Simulation summary

- Tb6Er2YSc3 (C2/m): r2SCAN total moment (4f moments not included) 0.86 μB per formula unit, non-4f contribution to the magnetisation 0.028 T, percentage spin polarisation at E_F without 4f moments 11
- Ge5Te6 (R-3m): r²SCAN+rVV10 R(450 nm) 68 %, R(550 nm) 69 %, R(633 nm) 62 %, R(650 nm) 61 %
- Sr2AlGe (P21/m): r2SCAN imaginary dielectric function ε_2 (interband only) at 3 eV 11, imaginary dielectric function ε_2 (interband only) at 5 eV 5.9
- SnV3O8 (Cm): r²SCAN+U effective mass of holes in the b direction 4.7 m₀
- Mn3Pt4Ni4 (Immm), (001) in-plane biaxial strain of -0.75%: r2SCAN (remark: not the ground state) net spin moment 1.37 Bohr magnetons per atom
- Rb2KBi (P63/mmc): r²SCAN+rVV10 formation enthalpy -0.50 eV atom⁻¹
- amorphous Co–Nb–Hf–Si (55 at.% Co, 20 at.% Nb, 10 at.% Hf and 15 at.% Si): r2SCAN (remark: a learned potential made the glass) density ρ 9.15 g/cm³
- Ti3C2N (P-3m1), +0.8% uniaxial strain along [1-100]: SevenNet-l3i5 (machine-learned potential) min. optical phonon freq. at Γ (imag. as negative) 174.7 cm^-1
- LiTaIrAl (F-43m): PET-MAD-S 1.6 (machine-learned potential) longitudinal acoustic velocity (polycrystalline average) 5.141 km s⁻¹, transverse acoustic velocity v_T in polycrystalline form 2.819 km s⁻¹, Debye temperature (elastic) 384.5 K
- AgAu4Zn3 (P4/mmm): r2SCAN imaginary dielectric function ε_2 (interband only) at 3 eV 6.6, imaginary dielectric function ε_2 (interband only) at 5 eV 4.3
- ordered Zn0.5Cd0.5At2 (P2221), +3.6% shear deformation between [010] and [001]: HSE06 average nearest-neighbor distance ⟨d_NN⟩ 2.788 Å, d_min(Cd–first shell) 2.896 Å, maximum first-shell Cd–neighbour separation r_max 2.908 Å
- BaCu5ZnP2 (P4/mmm): r2SCAN computed band gap 0.00 eV
- CoNiAs (P4/nmm): LDA (remark: doubtful: it includes the strain energy of another functional's geometry) formation enthalpy -0.32 eV atom⁻¹
- Ga2Ti2O7 (P21/c): r2SCAN Ga 4s electron count per atom (filled states) 0.5, barycentre of the filled part of the Ga 4s band referenced to the valence band edge E_v -5.61 eV, Ga 4p electron count per atom (filled states) 0.7, barycentre of the filled part of the Ga 4p band referenced to the valence band edge E_v -3.53 eV, Ti 3d electron count per atom (filled states) 2.0, barycentre of the filled part of the Ti 3d band referenced to the valence band edge E_v -2.78 eV
- ScHfCo2 (P4/mmm): r2SCAN (remark: metallic, and in good metals electrons carry most of the heat) bulk-to-shear modulus ratio 1.61, v_l 5.10 km s⁻¹, speed of sound (transverse waves) 2.97 km s⁻¹, Debye-averaged speed of sound 3.30 km s⁻¹, Debye temperature 392 K, amorphous limit of the lattice thermal conductivity 0.98 W/m-K
- monoclinic tungsten(IV) oxide (P21/c): r²SCAN+U phonon mean free path at 50% cumulative lattice thermal conductivity at 300 K (BTE, r2SCAN+U) 59.1 nm, four-phonon scattering fraction for heat-carrying modes at 300 K from the Boltzmann transport equation with r2SCAN+U 3.6 %
- Sr3Al2SnO9 (P-3m1): HSE06 computed band gap 0.00 eV
- barium aluminum niobate (Ba2AlNbO6) (Fm-3m): SOGGA min. optical phonon freq. at Γ (imag. as negative) 134.5 cm^-1, average high-frequency dielectric constant 4.989, polarization-averaged long-wavelength refractive index 2.234, birefringence (n_e − n_o) 0.000
- CoMn2SiO4 (Cm): r²SCAN+U C46 -11.7 GPa
- Y3AlO6(010) slab (Cmc21), terminated by 2 O over O, from the bulk band edges: HSE06 conduction band minimum below the vacuum level 1.88 eV
- BaScSe2F (P4/mmm): HSE06+SOC intrinsic Seebeck coefficient at 900 K with DOS scattering -224 uV/K
- Pnma SrCaGe(101) on Pbcn BiVO4(001): r²SCAN+rVV10 work of separation (WoS) 1.79 J m-2, minimum distance across the interface d_min 2.34 Å, interface dipole -2.23 eV
- Li3Y2ScTe6 (C2/m): r²SCAN+rVV10 hole effective mass along a 0.50 m₀, effective mass of holes in the b direction 0.51 m₀, out-of-plane hole effective mass (⊥ ab) 0.71 m₀
- CaNi (R-3m): r²SCAN+rVV10 (remark: metallic, and in good metals electrons carry most of the heat) bulk-to-shear modulus ratio 2.13, v_l 4.12 km s⁻¹, speed of sound (transverse waves) 2.21 km s⁻¹, Debye-averaged speed of sound 2.47 km s⁻¹, Debye temperature 254 K, amorphous limit of the lattice thermal conductivity 0.57 W/m-K